Task: estimate the r2SCAN result for the Ta-Mo-Zn compound Ta5Mo4Zn (space group P4/mmm).
Answer: elastic shear modulus 75.7 GPa, modulus of elasticity 204 GPa, Poisson's coefficient ν 0.35, mass density 13.6 g/cc, bulk modulus B 221 GPa and universal elastic anisotropy index 0.19

Measurements on InSbO4 (tetragonal, P42/mnm) find a density of 6.89 g/cm³ (calculated from lattice parameters).
Task: estimate the r2SCAN result for InSbO4 (space group P2_1/c).
Answer: elastic shear modulus 77.7 GPa, modulus of elasticity 203 GPa, Poisson's coefficient ν 0.31, mass density 6.94 g/cc, bulk modulus B 177 GPa and universal elastic anisotropy index 0.37

Task: estimate the r2SCAN result for BaAgCuSiTe4 (space group I-4).
Answer: elastic shear modulus 11 GPa and modulus of elasticity 29 GPa

Task: estimate the r2SCAN result for the La-Mg-Ni-Ga compound LaMgNi2Ga2 (space group P-3m1).
Answer: elastic shear modulus 40.4 GPa, modulus of elasticity 105 GPa, Poisson's coefficient ν 0.30, mass density 6.46 g/cc, bulk modulus B 88.4 GPa and universal elastic anisotropy index 1.8

Task: estimate the r2SCAN result for GeTa3S6 (space group P6_3/mcm).
Answer: elastic shear modulus 53.0 GPa, modulus of elasticity 128 GPa, Poisson's coefficient ν 0.21, mass density 6.81 g/cc, bulk modulus B 69.9 GPa and universal elastic anisotropy index 0.75

Q: What does r2SCAN+rVV10 give for C22H30N2O12 (space group P-1)?
A: The elastic shear modulus is 8.9 GPa, the modulus of elasticity is 23.3 GPa, the Poisson's coefficient ν is 0.31, the mass density is 1.55 g/cc, the bulk modulus B is 16.6 GPa and the universal elastic anisotropy index is 8.2.

Task: estimate the r2SCAN result for Ca4Zn3In (space group I4/mmm).
Answer: elastic shear modulus 23.2 GPa, modulus of elasticity 57.5 GPa, Poisson's coefficient ν 0.24, mass density 3.84 g/cc, bulk modulus B 36.8 GPa and universal elastic anisotropy index 1.5

Q: What does r2SCAN give for YAl2Ge2 (yttrium aluminum germanide) (space group P-3m1)?
A: The elastic shear modulus is 40.4 GPa, the modulus of elasticity is 104 GPa, the Poisson's coefficient ν is 0.28, the mass density is 4.63 g/cc, the bulk modulus B is 79.1 GPa and the universal elastic anisotropy index is 1.0.

Task: estimate the r2SCAN result for the Mn-Ni-Al compound Mn7Ni4Al5 (space group P-43m).
Answer: elastic shear modulus 49 GPa and modulus of elasticity 130 GPa

Q: What does r2SCAN+rVV10 give for C10H15CaNO9P2 (space group P-1)?
A: The elastic shear modulus is 11.7 GPa, the modulus of elasticity is 30.9 GPa, the Poisson's coefficient ν is 0.33, the mass density is 1.78 g/cc, the bulk modulus B is 26.0 GPa and the universal elastic anisotropy index is 5.6.

Task: estimate the r2SCAN result for Y5P4Te (space group Immm).
Answer: elastic shear modulus 58.9 GPa, modulus of elasticity 144 GPa, Poisson's coefficient ν 0.22, mass density 4.79 g/cc, bulk modulus B 84.9 GPa and universal elastic anisotropy index 0.49

Task: estimate the r2SCAN result for ZnCo3S4 (zinc cobalt sulfide) (space group P3m1).
Answer: elastic shear modulus 33 GPa and modulus of elasticity 86 GPa